First-principles data

Formula; Space group; Case; Theory; Remark; Result
tetragonal EuRh2P2; I4/mmm; -; r2SCAN; -; occupied P 3p band centre relative to E_F -5.17 eV
monoclinic KNaCe2Se4; P2/m; -; r2SCAN+rVV10; -; centroid of the occupied Se 4p PDOS (E_VBM = 0) -2.76 eV
rhombohedral NiCr3S6; R-3; -; r2SCAN; metallic, and in good metals electrons carry most of the heat; "Pugh's ratio B/G 1.82; longitudinal sound velocity 5.51 km/s; S-wave velocity V_S 3.10 km/s; average sound velocity 3.45 km/s; Θ_D 401 K; lower limit of lattice thermal conductivity 0.99 W/(m K)"
trigonal W2MoTe2S4; P3m1; -; r2SCAN+rVV10 shifted to the HSE06 gap; -; "calculated blueshift of the absorption onset from the bandgap 1.04 eV; 589 nm absorption coefficient due to k-conserving transitions 23 per μm; maximum theoretical PV efficiency for a 0.5-micrometer-thick absorber (direct absorption only) 0.3 %"
orthorhombic LaFeO3; Pnma; start: r²SCAN; G0W0 from r2SCAN; -; "G₀W₀(r²SCAN) bandgap 2.84 eV; smallest same-spin direct gap from G0W0 on top of r²SCAN 2.86 eV; CBM spin splitting (G0W0, r²SCAN starting point) 0.00 eV; exchange splitting of the valence band maximum from G₀W₀ on top of r²SCAN 0.00 eV"
orthorhombic Cu5PdS4; Pmmn; -; r2SCAN; -; "Cu 3d orbital occupancy per atom 9.7; occupied Cu 3d band centre relative to E_F -2.58 eV; Pd 4d orbital occupancy per atom 9.1; occupied Pd 4d band centre relative to E_F -2.98 eV; S 3p orbital occupancy per atom 4.8; occupied S 3p band centre relative to E_F -4.31 eV"
monoclinic Na3Ag3CuF8; C2/m; -; r2SCAN shifted to the HSE06 gap; -; "refractive index n for 589 nm light polarised nearly normal to the b–c plane 1.55; refractive index n_b at 589 nm 1.56; index of refraction at 589 nm for light polarized 9° from the c-axis 1.57"
weberite Pb2Sb2O7; Ima2; -; r2SCAN; -; ω_LO,max 758 cm⁻¹
triclinic C14H12Ag2F6N4S4; P-1; -; HSE06+D3(BJ); doubtful: the cell isn't fully relaxed; calculated energy gap 2.62 eV
tetragonal SmTbO2Te; I4mm; -; r2SCAN; -; "electron density-of-states effective mass 5.1 m0; CB effective density of states at room temperature 2.9e+20 cm^-3; ΔE to next CB 1.33 eV; valence-band hole effective mass 0.48 m0; hole DOS effective mass 2.7 m0; effective density of states for holes at room temperature 1.1e+20 cm^-3"
tetragonal ZnGa2SiAs4; I-42m; -; HSE06; -; calculated energy gap 1.61 eV
tetragonal Zr2VAl; P4/mmm; -; r2SCAN; -; "free-carrier plasma energy without interband screening 3.22 eV; minimum unscreened plasma energy over polarizations 2.58 eV; lowest volume plasmon energy E_p 16.08 eV; solar absorptivity of the opaque material 45 %; fraction of daylight transmitted by a 10-nm-thick film 17 %; width of the hyperbolic frequency range 0.00 eV"